{"formula": "MoMgTeO₆", "sg": "P2₁2₁2", "case": "Oᵢ, optimal growth conditions for forming the defect", "xc": "r2SCAN+rVV10 with HSE06 band edges", "ΔE_f(q = 0) with the Fermi energy at the VBM [eV]": 2.48, "ΔE_f(q = -1) with the Fermi energy at the VBM [eV]": 5.22, "ΔE_f(q = -2) with the Fermi energy at the VBM [eV]": 7.16}
{"formula": "MgSiAsP", "sg": "I2₁2₁2₁", "case": "Tm_Mg, optimal growth conditions for forming the defect", "xc": "r2SCAN with HSE06 band edges", "ΔE_f(q = +1) with the Fermi energy at the VBM [eV]": 0.65, "ΔE_f(q = 0) with the Fermi energy at the VBM [eV]": 2.50, "ΔE_f(q = -1) with the Fermi energy at the VBM [eV]": 4.75}
{"formula": "Sr₃Te₂S", "sg": "I4/mmm", "case": "Vac_Sr, Wyckoff site 2a, (x, y, z) = (0, 0, 0), atomic chemical potentials minimizing the defect formation energy", "xc": "r2SCAN+rVV10 with HSE06 band edges", "ΔE_f(q = +2) with the Fermi energy at the VBM [eV]": 1.74, "ΔE_f(q = -1) with the Fermi energy at the VBM [eV]": 2.53, "ΔE_f(q = -2) with the Fermi energy at the VBM [eV]": 3.21}
{"formula": "Y2Mo3O12", "sg": "P-421m", "case": "Mo on Y's site, in the growth that favours it most", "xc": "r2SCAN with HSE06 band edges", "ΔE_f(q = +3) with the Fermi energy at the VBM [eV]": -4.60, "ΔE_f(q = +2) with the Fermi energy at the VBM [eV]": -3.38, "ΔE_f(q = +1) with the Fermi energy at the VBM [eV]": -1.39, "ΔE_f(q = 0) with the Fermi energy at the VBM [eV]": 2.36, "ΔE_f(q = -1) with the Fermi energy at the VBM [eV]": 7.16}
{"formula": "SrSnO3", "sg": "Imma", "case": "Cl on O's site, site 8g at 0.25 0.04 0.25, in the growth that favours it most", "xc": "r2SCAN with HSE06 band edges", "remark": "further charges may be stable; The perfect crystal gains by a distortion that a defect or a carrier set off in another calculation, so it is probably unstable at 0 K, and these numbers are for the undistorted form", "ΔE_f(q = 0) with the Fermi energy at the VBM [eV]": 3.32}
{"formula": "ordered MgTe₀.₂₅Se₀.₇₅", "sg": "R3m", "case": "Vac_Mg, Wyckoff site 3a, (x, y, z) = (0, 0, 0), atomic chemical potentials minimizing the defect formation energy", "xc": "r2SCAN+rVV10 with HSE06 band edges", "remark": "further charges may be stable", "ΔE_f(q = -1) with the Fermi energy at the VBM [eV]": 2.21, "ΔE_f(q = -2) with the Fermi energy at the VBM [eV]": 4.17}
{"formula": "CdCu₂GeTe₂S₂", "sg": "C2", "case": "Mg_Cu, optimal growth conditions for forming the defect", "xc": "r2SCAN with HSE06 band edges", "ΔE_f(q = +1) with the Fermi energy at the VBM [eV]": 0.30, "ΔE_f(q = 0) with the Fermi energy at the VBM [eV]": 1.34, "ΔE_f(q = -1) with the Fermi energy at the VBM [eV]": 2.89}
{"formula": "smithsonite (ZnCO3)", "sg": "R-3c", "case": "Al on Zn's site, in the growth that favours it most", "xc": "r2SCAN with HSE06 band edges", "remark": "further charges may be stable", "ΔE_f(q = +1) with the Fermi energy at the VBM [eV]": -2.50}
{"formula": "parascandolaite (MgKF₃)", "case": "S_F, optimal growth conditions for forming the defect", "xc": "r2SCAN with HSE06 band edges", "remark": "further charges may be stable", "ΔE_f(q = 0) with the Fermi energy at the VBM [eV]": 3.32, "ΔE_f(q = -1) with the Fermi energy at the VBM [eV]": 8.65}
{"formula": "Ag2CuAsO4", "sg": "P1", "case": "F on O's site, site 1a at 0.09 0.26 0.26, in the growth that favours it most", "xc": "r2SCAN with HSE06 band edges", "ΔE_f(q = +1) with the Fermi energy at the VBM [eV]": 0.19, "ΔE_f(q = -1) with the Fermi energy at the VBM [eV]": 1.90}
{"formula": "CdZn4O5", "sg": "I-4m2", "case": "Cr on Zn's site, site 4e at 0 0 0.39, in the growth that favours it most", "xc": "r2SCAN with HSE06 band edges", "remark": "further charges may be stable", "ΔE_f(q = +4) with the Fermi energy at the VBM [eV]": -2.04, "ΔE_f(q = +3) with the Fermi energy at the VBM [eV]": -2.40, "ΔE_f(q = +2) with the Fermi energy at the VBM [eV]": -2.35}
{"formula": "Ag2SnTe2Se", "sg": "Cmc21", "case": "V on Sn's site, in the growth that favours it most", "xc": "r2SCAN+rVV10 with HSE06 band edges", "ΔE_f(q = +1) with the Fermi energy at the VBM [eV]": 1.06, "ΔE_f(q = 0) with the Fermi energy at the VBM [eV]": 0.91, "ΔE_f(q = -1) with the Fermi energy at the VBM [eV]": 1.40}
{"formula": "Zn2SnSiAs4", "sg": "I-4", "case": "Ni on Sn's site, in the growth that favours it most", "xc": "r2SCAN with HSE06 band edges", "remark": "further charges may be stable", "ΔE_f(q = 0) with the Fermi energy at the VBM [eV]": 1.80, "ΔE_f(q = -1) with the Fermi energy at the VBM [eV]": 2.08, "ΔE_f(q = -2) with the Fermi energy at the VBM [eV]": 3.02, "ΔE_f(q = -3) with the Fermi energy at the VBM [eV]": 4.72}
{"formula": "Ge₃TeSe₂", "sg": "P3m1", "case": "Se_Te, optimal growth conditions for forming the defect", "xc": "r2SCAN+rVV10 with HSE06 band edges", "remark": "Its formation energy is below zero at every Fermi level, so either the crystal takes up this defect in bulk, or a competing phase that would limit it isn't listed", "ΔE_f(q = 0) with the Fermi energy at the VBM [eV]": -0.12}
{"formula": "LiAsF₆", "sg": "R3̄", "case": "Mg_Li, optimal growth conditions for forming the defect", "xc": "r2SCAN with HSE06 band edges", "remark": "further charges may be stable", "ΔE_f(q = +1) with the Fermi energy at the VBM [eV]": -4.53}
{"formula": "BaCaMgAsP", "sg": "Cmc21", "case": "Ca vacancy, in the growth that favours it most", "xc": "r2SCAN+rVV10 with HSE06 band edges", "ΔE_f(q = 0) with the Fermi energy at the VBM [eV]": 2.87, "ΔE_f(q = -1) with the Fermi energy at the VBM [eV]": 2.90, "ΔE_f(q = -2) with the Fermi energy at the VBM [eV]": 2.99}
{"formula": "Al₃CuP₂Se₂", "sg": "P4̄m2", "case": "C_P, optimal growth conditions for forming the defect", "xc": "r2SCAN with HSE06 band edges", "ΔE_f(q = 0) with the Fermi energy at the VBM [eV]": 1.97, "ΔE_f(q = -1) with the Fermi energy at the VBM [eV]": 2.15}
{"formula": "Cu₂SiSeS₂", "sg": "Imm2", "case": "Vac_Si, optimal growth conditions for forming the defect", "xc": "r2SCAN with HSE06 band edges", "remark": "further charges may be stable", "ΔE_f(q = +1) with the Fermi energy at the VBM [eV]": 3.71, "ΔE_f(q = 0) with the Fermi energy at the VBM [eV]": 3.38, "ΔE_f(q = -3) with the Fermi energy at the VBM [eV]": 5.47}
{"formula": "SiAs4Se8", "sg": "F-43m", "case": "As on Si's site, in the growth that favours it most", "xc": "r2SCAN+rVV10 with HSE06 band edges", "ΔE_f(q = +1) with the Fermi energy at the VBM [eV]": 0.10, "ΔE_f(q = -1) with the Fermi energy at the VBM [eV]": 0.54}
{"formula": "chalcopyrite GaSb₀.₅As₀.₅", "case": "Si_Ga, optimal growth conditions for forming the defect", "xc": "r2SCAN+rVV10 with HSE06 band edges", "ΔE_f(q = +1) with the Fermi energy at the VBM [eV]": 0.19, "ΔE_f(q = 0) with the Fermi energy at the VBM [eV]": 1.25, "ΔE_f(q = -1) with the Fermi energy at the VBM [eV]": 2.83}
{"formula": "SnTiBa₂O₆", "sg": "Fm3̄m", "case": "F_O, optimal growth conditions for forming the defect", "xc": "r2SCAN with HSE06 band edges", "remark": "further charges may be stable", "ΔE_f(q = +1) with the Fermi energy at the VBM [eV]": -2.22, "ΔE_f(q = 0) with the Fermi energy at the VBM [eV]": 1.39, "ΔE_f(q = -1) with the Fermi energy at the VBM [eV]": 5.92}
{"formula": "Cd3BeTe4", "sg": "P-43m", "case": "interstitial Te, in the growth that favours it most", "xc": "r2SCAN+rVV10 with HSE06 band edges", "ΔE_f(q = +3) with the Fermi energy at the VBM [eV]": 2.22, "ΔE_f(q = +2) with the Fermi energy at the VBM [eV]": 1.43, "ΔE_f(q = +1) with the Fermi energy at the VBM [eV]": 1.32, "ΔE_f(q = 0) with the Fermi energy at the VBM [eV]": 1.67, "ΔE_f(q = -1) with the Fermi energy at the VBM [eV]": 3.56, "ΔE_f(q = -2) with the Fermi energy at the VBM [eV]": 4.84}
{"formula": "Ca₂NF", "sg": "Fd3̄m", "case": "S_F, optimal growth conditions for forming the defect", "xc": "r2SCAN with HSE06 band edges", "remark": "further charges may be stable", "ΔE_f(q = 0) with the Fermi energy at the VBM [eV]": 1.59, "ΔE_f(q = -1) with the Fermi energy at the VBM [eV]": 2.37}
{"formula": "CsBF₄", "sg": "Pnma", "case": "K_Cs, optimal growth conditions for forming the defect", "xc": "r2SCAN with HSE06 band edges", "ΔE_f(q = 0) with the Fermi energy at the VBM [eV]": 0.22, "ΔE_f(q = -1) with the Fermi energy at the VBM [eV]": 10.88}
{"formula": "Zn₂Sr₂O₂SeS", "sg": "P3m1", "case": "Pr_Sr, Wyckoff site 1a, (x, y, z) = (0, 0, 0), atomic chemical potentials minimizing the defect formation energy", "xc": "r2SCAN with HSE06 band edges", "ΔE_f(q = +1) with the Fermi energy at the VBM [eV]": -1.71, "ΔE_f(q = 0) with the Fermi energy at the VBM [eV]": 1.35, "ΔE_f(q = -1) with the Fermi energy at the VBM [eV]": 5.19}
{"formula": "K2GeF6", "sg": "P-3m1", "case": "Sb on Ge's site, in the growth that favours it most", "xc": "r2SCAN with HSE06 band edges", "ΔE_f(q = +1) with the Fermi energy at the VBM [eV]": -4.81, "ΔE_f(q = -1) with the Fermi energy at the VBM [eV]": 6.85}
{"formula": "Ta6O13(TeO3)2", "sg": "P63/m", "case": "F on O's site, site 12i at 0.0 0.75 0.16, in the growth that favours it most", "xc": "r2SCAN+rVV10 with HSE06 band edges", "remark": "further charges may be stable", "ΔE_f(q = +1) with the Fermi energy at the VBM [eV]": -2.10}
{"formula": "GaCd₂AgS₄", "sg": "I4̄2m", "case": "F_S, optimal growth conditions for forming the defect", "xc": "r2SCAN with HSE06 band edges", "ΔE_f(q = +1) with the Fermi energy at the VBM [eV]": -0.06, "ΔE_f(q = -1) with the Fermi energy at the VBM [eV]": 3.73}
{"formula": "monazite-type BiPO₄", "case": "Oᵢ, optimal growth conditions for forming the defect", "xc": "r2SCAN with HSE06 band edges", "remark": "further charges may be stable", "ΔE_f(q = +2) with the Fermi energy at the VBM [eV]": 1.03, "ΔE_f(q = +1) with the Fermi energy at the VBM [eV]": 2.08, "ΔE_f(q = 0) with the Fermi energy at the VBM [eV]": 3.11, "ΔE_f(q = -1) with the Fermi energy at the VBM [eV]": 6.22, "ΔE_f(q = -2) with the Fermi energy at the VBM [eV]": 8.52}
{"formula": "Mg₃TeO₆", "sg": "R3̄", "case": "Li_Mg, optimal growth conditions for forming the defect", "xc": "r2SCAN with HSE06 band edges", "ΔE_f(q = 0) with the Fermi energy at the VBM [eV]": 1.56, "ΔE_f(q = -1) with the Fermi energy at the VBM [eV]": 3.29}
{"formula": "GaHg₂CuS₄", "sg": "I4̄", "case": "Cu_Ga, optimal growth conditions for forming the defect", "xc": "r2SCAN with HSE06 band edges", "remark": "further charges may be stable", "ΔE_f(q = -1) with the Fermi energy at the VBM [eV]": 1.06, "ΔE_f(q = -2) with the Fermi energy at the VBM [eV]": 2.15}
{"formula": "PdSeO₄", "sg": "C2/c", "case": "C_O, 8f site at (0.02, 0.23, 0.08), in equilibrium with the host's decomposition products", "xc": "r2SCAN with HSE06 band edges", "ΔE_f(q = +2) with the Fermi energy at the VBM [eV]": 4.17, "ΔE_f(q = +1) with the Fermi energy at the VBM [eV]": 4.42, "ΔE_f(q = 0) with the Fermi energy at the VBM [eV]": 5.35}